Q: What does MACE-MPA-0 (machine-learned potential) give for SnGeO4 in Pmmm, No. 47 (ε_[100] = +3%, uniaxial)?
A: The lowest optical phonon at the zone centre (negative if imaginary) is 91.94 cm⁻¹.

Q: What does DFT-PBEsol give for Y2Ni2Ga in Immm, No. 71 (+1.5% biaxial strain parallel to (001))?
A: The lowest optical phonon at the zone centre (negative if imaginary) is 128.3 cm⁻¹.

Task: estimate the DFT (LDA) result for MgZnIn in F-43m, No. 216 (with the lattice vectors of MgAuIn).
Answer: lowest optical phonon at the zone centre (negative if imaginary) 138.2 cm⁻¹

Task: estimate the MACE-MPA-0 (machine-learned potential) result for CsNCO in R3m.
Answer: lowest optical phonon at the zone centre (negative if imaginary) 86.82 cm⁻¹